Simulation summary

At the HSE06 level, the (01$\bar{1}$2) surface plane of MgSe [R3m] (half a plane of Mg termination above Se and Se, from the bulk band edges) shows a VBM depth below vacuum of 6.99 eV.

At the r²SCAN+U level, the (110) surface of Ni2SiO4 [Fd-3m] (ending in half a plane of NiO2 over NiSiO2, from the bulk band edges) shows a VBM depth below vacuum of 7.48 eV.

According to r²SCAN+rVV10, the (100) surface plane of (NO$_2$)NbF$_6$ [Cmmm] has a VBM depth below vacuum of 9.85 eV.

According to r2SCAN, the (111) surface plane of bixbyite In$_2$O$_3$ has a VBM depth below vacuum of 6.43 eV. In the lab, In2O3 (Ia-3) shows a surface ionisation energy of 8.15 eV.